Mn3Cu4Ge2 (space group P-62m) by r2SCAN + SOC → MAE per unit volume 0.43 MJ/m³, magnetic anisotropy field HK 1.0 T, dimensionless magnetic hardness (κ) 0.70, upper bound on (BH)_max 217 kJ/m³, spin-only magnetisation 1.05 T